C16H12O2Se9 (P-1)
functional: vdW-DF3-opt2
volume of the unit cell (78 atoms): 1064 Å³

Cs₂AgInCl₆ double perovskite
functional: r2SCAN+rVV10
unit cell volume: 1132 Å³
number of atoms in the cell: 40